Calculations on ordered AgInTe₁.₅Se₀.₅ (C2) with PBEsol yield a cell volume V of 504.1 Å³ and a number of atoms in the cell of 16.
With SevenNet-l3i5 (machine-learned potential), we obtain for TiCoIrAl (Pmmm) a cell volume V (4 atoms) of 54.01 Å³.
With HSE06+D3, we obtain for Tl₅Se₂I (I4/mcm) a cell volume V (Z = 4) of 978.2 Å³ and a volume per atom of 30.57 Å³.
With TPSSh, we obtain for ilmenite-type ZnSiO₃ (R3̄) a cell volume V (hexagonal axes, Z = 6) of 270.8 Å³.
With LDA, we obtain for IrRu (P6̄m2) a cell volume V (2 atoms) of 26.81 Å³.
Calculations on Pb3MgGeTe5 (R3m) with PBEsol0 yield a cell volume V (hexagonal axes, 30 atoms) of 904.6 Å³.
Calculations on Mg₅S₄Se (I4̄m2) with PET-OMAD-S (machine-learned potential) yield a cell volume V of 464.5 Å³ and a number of formula units Z of 2.
Calculations on zinc-blende SiGe (F-43m) with LDA yield a cell volume V of 164.7 Å³ and a number of atoms in the cell of 8.
Calculations on Al₄RuCuNbTi (P4̄m2) with PET-OMAD-S (machine-learned potential) yield a cell volume V (Z = 2) of 236.1 Å³ and a volume per atom of 14.76 Å³.
Calculations on NiBa₄I₃ (P2/c) with r2SCAN+rVV10 yield a cell volume V of 681.3 Å³ and a number of formula units Z of 2.
With TM, we obtain for CdBeO₂ (I4̄2d) a cell volume V (Z = 4) of 165.9 Å³.
With r2SCAN, we obtain for Cu₃Sr₂O₅ (Cmmm) a cell volume V (20 atoms) of 263.2 Å³.